{"compound": "monoclinic Pd8SbAs2", "space_group": "C2/m", "method": "r2SCAN meta-GGA", "first-neighbor distance r(Pd–As) [Å]": 2.43, "first-neighbor distance r(Pd–Sb) [Å]": 2.68}
{"compound": "triclinic C22H15I2O6P", "space_group": "P1", "method": "rVV10", "minimum optical phonon frequency ω_min at the Γ point (imaginary modes negative) [cm-1]": 28.50}
{"compound": "monoclinic GdLa15O24", "space_group": "C2", "system": "(110)-oriented surface, outermost layer LaO2, subsurface O, from the bulk band edges", "method": "r2SCAN meta-GGA", "CBM depth below vacuum [eV]": 0.5}
{"compound": "monoclinic Sn4Sr4O11", "space_group": "Pm", "method": "r2SCAN meta-GGA", "remark": "has imaginary modes; without LO-TO splitting", "top zone-centre optical mode [cm-1]": 743}
{"compound": "orthorhombic Ti3ZrN4", "space_group": "Cmmm", "method": "DFT-LDA", "remark": "doubtful: it includes the strain energy of another functional's geometry", "E_f [eV atom⁻¹]": -2.1}
{"compound": "monoclinic CsTeSe3", "space_group": "P2_1/c", "system": "(001)-oriented surface", "method": "r²SCAN+rVV10", "surface energy σ [J m⁻²]": 0.3}
{"compound": "monoclinic Mn2Sc2Si2C", "space_group": "C2/m", "method": "r2SCAN meta-GGA", "11 component of the elastic stiffness tensor in Voigt notation [GPa]": 270, "12 component of the elastic stiffness tensor in Voigt notation [GPa]": 99.0, "13 component of the elastic stiffness tensor in Voigt notation [GPa]": 60.5, "22 component of the elastic stiffness tensor in Voigt notation [GPa]": 204, "23 component of the elastic stiffness tensor in Voigt notation [GPa]": 106, "33 component of the elastic stiffness tensor in Voigt notation [GPa]": 237}
{"compound": "HfMnFe", "space_group": "Imma", "method": "r2SCAN meta-GGA", "CIE L*": 82, "a* value": -3, "b*": 2, "metric chroma C*ab": 3}
{"compound": "a-Se-Ge-Te (26 at.% Ge and 5 at.% Te, balance Se)", "method": "r²SCAN+rVV10", "remark": "a learned potential made the glass", "harmonic vibrational heat capacity per unit mass at 500 K [kJ/(kg K)]": 0.306, "harmonic vibrational heat capacity per unit mass at 600 K [kJ/(kg K)]": 0.308}
{"compound": "SrSnP", "space_group": "P4/nmm", "method": "HSE06 hybrid DFT", "cell volume per atom [Å³ per atom]": 29}
{"compound": "rhombohedral BiK2LiCl6", "space_group": "R3", "method": "r2SCAN meta-GGA", "minimum optical phonon frequency ω_min at the Γ point (imaginary modes negative) [cm-1]": 19.97, "average electronic part of the relative permittivity": 3.021, "n∞ (orientational average)": 1.738, "extraordinary minus ordinary refractive index": -0.009}
{"compound": "NaCl-type CeN", "method": "revPBE+D3", "net spin moment [μB per atom]": 0.1}
{"compound": "hexagonal GaNiV4C2", "space_group": "P-6m2", "method": "r2SCAN meta-GGA", "first-neighbor distance r(V–C) [Å]": 2.00, "first-neighbor distance r(V–Ni) [Å]": 2.54, "first-neighbor distance r(V–Ga) [Å]": 2.69}
{"compound": "monoclinic Pb2TlCl5", "space_group": "P2_1/c", "method": "r²SCAN shifted to the HSE06 gap + SOC", "c-axis refractive index at 589 nm": 2.31, "n (E ∥ b, λ = 589 nm)": 2.31, "refractive index along the a axis at 589 nm": 2.35}
{"compound": "orthorhombic NbSi", "space_group": "Cmcm", "method": "r2SCAN meta-GGA", "real relative permittivity (n² − k²) at 633 nm": 5.6, "imaginary part of the dielectric constant at a wavelength of 633 nm": 20}
{"compound": "trigonal Al5Co6Mn", "space_group": "P-3m1", "method": "r2SCAN meta-GGA", "current spin polarisation (positive for majority spin) [%]": 0.00, "smallest principal plasma frequency [eV]": 0.67, "max. eigenvalue of the ωp tensor [eV]": 3.32, "electron mean free path–resistivity product λρ_0 [10⁻¹⁶ Ω m²]": 22.5, "(ρλ)_min (best transport axis) [10⁻¹⁶ Ω m²]": 15.3, "product of bulk resistivity and mean free path along the least favourable axis [10⁻¹⁶ Ω m²]": 461.9}